Simulation summary

r²SCAN predicts that Ba5Pd6 in Cmmm has a colour CIELAB (L*) of 70, a colour CIELAB (a*) of 2, a colour CIELAB (b*) of 1 and a colour CIELAB (C*) of 2. r²SCAN predicts that the Ce-Zn compound CeZn$_5$ in P6/mmm has a colour CIELAB (L*) of 81, a colour CIELAB (a*) of 0.00, a colour CIELAB (b*) of 4 and a colour CIELAB (C*) of 4. r²SCAN predicts that SrPt$_2$Ge (strontium platinum germanide) in Pnma has a colour CIELAB (L*) of 75, a colour CIELAB (a*) of -3, a colour CIELAB (b*) of -1 and a colour CIELAB (C*) of 3. r²SCAN predicts that Sc$_3$P$_2$S in P$\bar{3}$m1 has a colour CIELAB (L*) of 63, a colour CIELAB (a*) of 2, a colour CIELAB (b*) of -4 and a colour CIELAB (C*) of 4.